r2SCAN meta-GGA run on As₄Ga₂Sr₃ in C2/m finished: min. As–1NN distance = 2.405 angstrom, longest As–X distance (X = first-shell neighbor) = 2.638 angstrom